Computed values

r2SCAN predicts that HfZr3Zn4 (space group P4/mmm, tetragonal) has a Fermi-level DOS projected onto Hf 5d orbitals (per eV per Hf atom) of 0.22, a Fermi-level DOS projected onto Zr 4d orbitals (per eV per Zr atom) of 0.27 and a Fermi-level DOS projected onto Zn 3d orbitals (per eV per Zn atom) of 0.004.